DFT results

Calculations on AgCu2Pd3 in P-3m1 with HSE yield a unit cell volume (6 atoms) of 86.99 Å³.
Calculations on Al2H6B3C3P5O20 in Cc with HSE yield a unit cell volume of 1727 Å³ and a number of formula units Z of 4.
Calculations on Br4I3SeTa3 in P3m1 with rev-vdW-DF2 yield a unit cell volume of 308.2 Å³, a number of formula units Z of 1 and a volume per atom of 28.02 Å³.
Calculations on ordered Ba0.8Sr0.2O in R-3m with r²SCAN yield a cell volume V (hexagonal axes) of 612.9 Å³ and a number of atoms in the cell of 30.
With HSE, we obtain for Al2CuLiSe4 in I-4 a volume of the conventional unit cell (Z = 2) of 359.2 Å³ and a volume per atom of 22.45 Å³.
Calculations on Sn9Si7 in Cm with GGA-PBEsol yield a volume of the unit cell of 887.6 Å³ and a number of formula units Z of 2.
Calculations on barium hydroxide in P-3m1 with r²SCAN yield a unit cell volume of 76.45 Å³ and a number of atoms in the cell of 5.
Calculations on C2H6O2S in Cmcm with HSE06+D3 (remark: doubtful: two programs disagree under rVV10) yield a cell volume of 403.3 Å³ and a number of formula units Z of 4.
Calculations on GaAlN2 in P3m1 with GGA-PBE yield a unit cell volume (4 atoms) of 44.80 Å³ and a volume per atom of 11.20 Å³.
Calculations on Ag4Cs3F12K in P422 with GGA-PBEsol yield a unit cell volume of 337.8 Å³ and a number of atoms in the cell of 20.
With r2SCAN+U, we obtain for titanium(III) oxide in C2/m a cell volume (Z = 8) of 448.4 Å³.
Calculations on Ca3MgF8 in Immm with r²SCAN yield a conventional cell volume (Z = 2) of 348.0 Å³.
Calculations on CsI2In in R-3m with r2SCAN+rVV10 yield a unit cell volume (hexagonal axes, 12 atoms) of 581.0 Å³ and a volume per atom of 48.42 Å³.
Calculations on zinc-blende cadmium sulfide with r²SCAN yield a unit cell volume of 202.4 Å³, a number of atoms in the cell of 8 and a volume per atom of 25.30 Å³.
Calculations on Ag6Ir2Ru in Immm with SevenNet-l3i5 (machine-learned potential) yield a unit-cell volume of 308.5 Å³, a number of atoms in the cell of 18 and a volume per atom of 17.14 Å³.
With HSE, we obtain for C4HfNb3Ta4 in P1 a cell volume (Z = 1) of 169.0 Å³.